Sn3CuAs5 (space group P1) by r2SCAN+rVV10 -> cell volume (Z = 8) 1857 Å³, volume per atom 25.79 Å³
CuIr2Mo (space group P4/mmm) by rev-vdW-DF2 -> cell volume (4 atoms) 56.13 Å³
Cu3TaS3Te (space group R3m) by DFT-LDA -> cell volume (hexagonal axes) 491.5 Å³, number of atoms in the cell 24, volume per atom 20.48 Å³
AlCa (space group P63/mmc) by DFT (PBEsol) -> cell volume (Z = 4) 239.4 Å³
MgCa3 (space group Pm-3m) by r2SCAN+SOC -> cell volume (Z = 1) 147.5 Å³
PbZn19Sn2S19 (space group P3m1) by r2SCAN meta-GGA -> cell volume 840.1 Å³, number of atoms in the cell 41, volume per atom 20.49 Å³
NiSi2 (space group Fm-3m) by DFT-LDA -> cell volume 153.6 Å³, number of formula units Z 4
In2GaAlP4 (space group Pm) by PET-OMAD-S (machine-learned potential) -> cell volume 181.7 Å³, number of formula units Z 1, volume per atom 22.72 Å³
SnCdCs2TeSe3 (space group Cm) by HSE06 hybrid DFT -> cell volume 581.8 Å³, number of formula units Z 2
FeB-type MnB (space group Pnma) by r2SCAN meta-GGA -> cell volume 66.65 Å³, number of atoms in the cell 8
zinc-blende AlN by PET-OMat-S (machine-learned potential) -> cell volume 85.31 Å³, number of formula units Z 4, volume per atom 10.66 Å³
Ni3CuNa4O8 (space group C2/m) by r2SCAN+U -> cell volume (32 atoms) 321.9 Å³